Formula  Symmetry  System  Method  Result
C$_{5}$H$_{13}$KN$_{2}$O$_{9}$P$_{2}$  P-1, no. 2  -  r²SCAN+rVV10  E$_{hull}$ 177 meV atom⁻¹; cohesive energy of the solid 4.48 eV/atom; ρ$_{calc}$ 1.92 g/cc
SiC (110) [F-43m] covered by Cr (110) [Im-3m]  -  -  r²SCAN+rVV10  minimum interfacial distance 2.15 Å; interfacial dipole -0.46 eV
ordered Ga$_{0.5}$Al$_{0.5}$As$_{0.75}$Sb$_{0.25}$  Cmm2, no. 35  +3% uniaxial strain along [010]  MACE-MPA-0 (machine-learned potential)  lowest optical phonon frequency at Γ (imaginary shown as negative) 71.18 cm^-1
Ba2Ti3O8  C2/m  electrons  HSE06 + SOC  S (300 K, doping 1e+18 cm⁻³) -712 uV/K; S (300 K, doping 1e+19 cm⁻³) -514 uV/K; S (300 K, doping 1e+20 cm⁻³) -318 uV/K; S (300 K, doping 1e+21 cm⁻³) -132 uV/K
PmTmCl$_{3}$  C2/m, no. 12  -  r²SCAN+rVV10  VB1–VB2 splitting 0.16 eV
C$_{4}$H$_{12}$CaO$_{10}$  P-1, no. 2  substitutional chlorine on the oxygen site, site 2i at 0.3 0.14 0.4  HSE06 hybrid DFT  (−1/+1) charge transition level above the VBM 3.39 eV; (−1/+1) charge transition level below the CBM 2.75 eV
HoInTe$_{2}$  R-3m, no. 166  -  r²SCAN+rVV10  interband part of Im ε(ω) at a photon energy of 0.5 eV 0.00; interband part of Im ε(ω) at a photon energy of 0.75 eV 0.01; interband part of Im ε(ω) at a photon energy of 1 eV 0.00; interband part of Im ε(ω) at a photon energy of 1.25 eV 0.04; interband part of Im ε(ω) at a photon energy of 1.5 eV 0.20; interband part of Im ε(ω) at a photon energy of 2 eV 2.4
Zr$_{2}$Ni$_{3}$PdIn$_{2}$  P-4m2, no. 115  -  r2SCAN meta-GGA  NN Zr–Ni separation 2.71 Å; NN Ni–In separation 2.73 Å; NN Pd–In separation 2.77 Å
Zn2CoF6  R3  -  r²SCAN+U  C$_{11}$ 107 GPa; C$_{12}$ 51.1 GPa; C$_{13}$ 49.3 GPa; C$_{33}$ 98.7 GPa; C$_{44}$ 30.2 GPa; C$_{14}$ -4.6 GPa
K3Fe2O4  Fdd2  -  r²SCAN+U  electron density-of-states effective mass 0.56 m_0; CB effective density of states at 300 K 1.1e+19 cm^-3; energy distance to the next-lowest conduction band with the same spin orientation 0.00 eV; energy of the opposite-spin conduction band minimum above the CBM 0.06 eV; valence band DOS mass 27 m_0; effective density of states for holes at T = 300 K 3.5e+21 cm^-3
RbCr$_{3}$O$_{8}$  C2/m, no. 12  at 300 K  r²SCAN+U  volumetric specific heat at constant volume 1.92 MJ/(m³ K); percentage ratio of third-order to harmonic forces under classical thermal sampling 14
CoTiV$_{4}$O$_{12}$  C2, no. 5  -  r²SCAN+U  G-modulus 34.7 GPa; Young's modulus (Y) 86.2 GPa; ν 0.24; ρ$_{calc}$ 3.43 g/cc; hydrostatic bulk modulus 51.5 GPa; universal anisotropy factor A$_{U}$ 0.92
Co2Al3  I4/mmm  -  r2SCAN meta-GGA  transport spin polarization (negative if minority spins dominate) 0.00 %; minimum plasma energy ħω_p over all directions 1.48 eV; largest principal plasma frequency 4.43 eV; resistivity × mean free path (ρλ) 20.5 10⁻¹⁶ Ω m²; resistivity–mean free path product along the most favorable axis 15.1 10⁻¹⁶ Ω m²; resistivity scaling figure of merit ρ$_{0}$ × λ (worst axis) 75.3 10⁻¹⁶ Ω m²
Sc$_{12}$Fe$_{6}$Sb  Im-3, no. 204  -  r²SCAN + SOC  iron orbital moment m$_{orb}$ for S ∥ a 0.037 Bohr magnetons
Janus SnSeS  P3m1, no. 156  -  r²SCAN and r²SCAN+rVV10  max. EO coefficient r$_{ij}$ 1.64 pm/V; max. electro-optic FOM (n³r) 39.2 pm/V; highest n³r normalized by the relative permittivity in the field direction 3.02 pm/V
SrMgSn(PO$_{4}$)$_{2}$  P-1, no. 2  at 300 K  r2SCAN meta-GGA  50% quantile of the κ$_{L}$-weighted phonon frequency distribution 39 cm^-1; 90% quantile of the κ$_{L}$-weighted phonon frequency distribution 164 cm^-1